{"compound": "ZrSnSe4", "space_group": "P2/m", "method": "r²SCAN+D3(BJ)", "mean Se-site bond distance (CN = 3) [Å]": 2.711}